First-principles data

formula & space group & functional & remark & result \\
\hline
Ca2Mg3Rh2 & C2/m & DFT (r2SCAN) & - & unit cell volume (14 atoms) 304.6 Å³ \\
AuNi$_2$Ti & P4/mmm, no. 123 & SevenNet-0 (machine-learned potential) & - & unit cell volume (4 atoms) 54.19 Å³; volume per atom 13.55 Å³ \\
ordered Ta$_{0.5}$Nb$_{0.5}$CoSi$_{0.75}$Ge$_{0.25}$ & I$\bar{4}$2m, no. 121 & PET-OMat-S (machine-learned potential) & - & unit cell volume 361.8 Å³; number of atoms in the cell 24 \\
SnHfSe$_4$ & P2/m, no. 10 & PBE+D3(BJ) & - & unit cell volume 151.0 Å³; number of formula units Z 1; volume per atom 25.16 Å³ \\
chalcopyrite zinc tin arsenide & - & SevenNet-l3i5 (machine-learned potential) & - & unit cell volume 422.3 Å³; number of atoms in the cell 16 \\
B1 zirconium carbide & - & DFT (LDA) & - & unit cell volume 100.5 Å³; number of formula units Z 4 \\
AgPd$_2$Ca$_2$ & C2/m, no. 12 & DFT (r2SCAN) & - & unit cell volume 218.1 Å³; number of atoms in the cell 10 \\
Al$_6$P$_5$As & P3m1, no. 156 & SevenNet-0 (machine-learned potential) & - & unit cell volume 255.0 Å³; number of formula units Z 1 \\
ZnBe$_3$S$_3$Te & Pm, no. 6 & MACE-MPA-0 (machine-learned potential) & - & unit cell volume 144.1 Å³; number of atoms in the cell 8 \\
zinc-blende ZnSe & - & DFT-PBEsol & - & unit cell volume (Z = 4) 179.2 Å³ \\
fcc gold & - & DFT-PBEsol & - & unit cell volume 67.99 Å³; number of atoms in the cell 4; volume per atom 17.00 Å³ \\
Ru$_4$V$_3$Hf & P4/mmm, no. 123 & HSEsol & doubtful & unit cell volume 112.2 Å³; number of atoms in the cell 8; volume per atom 14.02 Å³ \\
In$_3$Ag$_8$ & C2/m, no. 12 & MACE-MPA-0 (machine-learned potential) & - & unit cell volume 420.3 Å³; number of formula units Z 2 \\
Al$_4$N$_3$F$_3$ & C2, no. 5 & DFT-PBEsol & - & unit cell volume 194.8 Å³; number of atoms in the cell 20 \\
Ir$_3$Ru & I4/mmm, no. 139 & DFT (r2SCAN) & - & unit cell volume 112.2 Å³; number of atoms in the cell 8 \\
AgSr$_2$LiO$_4$ & P4/mmm, no. 123 & DFT (r2SCAN) & - & unit cell volume (8 atoms) 110.7 Å³ \\